First-principles data

amorphous Al55Si45 oxynitride with 28% N; DFT (r2SCAN) (remark: a learned potential made the glass); form. energy -2.436 eV per atom
non-crystalline Ge24Sb6Se70; r2SCAN+D3 (remark: a learned potential made the glass); form. energy -0.160 eV per atom
non-crystalline 81SiO2–13.7Sc2O3–5.4La2O3 (mol%); DFT (r2SCAN) (remark: a learned potential made the glass); form. energy -3.143 eV per atom
amorphous Si45Al32Y23 oxide; DFT (r2SCAN) (remark: a learned potential made the glass); form. energy -3.184 eV per atom
non-crystalline 68.4SiO2–24.3Al2O3–7.2Sc2O3 (mol%); DFT (r2SCAN) (remark: a learned potential made the glass); form. energy -3.040 eV per atom
amorphous Si18Ge9Te73; r2SCAN+D3 (remark: a learned potential made the glass); form. energy 0.039 eV per atom
amorphous Si20Te70.4Se9.6; r2SCAN+D3 (remark: a learned potential made the glass); form. energy -0.003 eV per atom
non-crystalline Si0.77La0.16Ti0.07O1.396N0.349; DFT (r2SCAN) (remark: a learned potential made the glass); form. energy -2.624 eV per atom
amorphous As27Ge18Si15Te32.8Se7.2; r2SCAN+D3 (remark: a learned potential made the glass); form. energy 0.0274 eV per atom
non-crystalline Ge18Se45.9Te36.1; r2SCAN+D3 (remark: a learned potential made the glass); form. energy -0.048 eV per atom
non-crystalline As38Si14Se37Te11; r2SCAN+D3 (remark: a learned potential made the glass); form. energy -0.093 eV per atom
non-crystalline 52.9SiO2–23.5La2O3–16.2Sc2O3–7.4Ta2O5 (mol%); DFT (r2SCAN) (remark: a learned potential made the glass); form. energy -3.382 eV per atom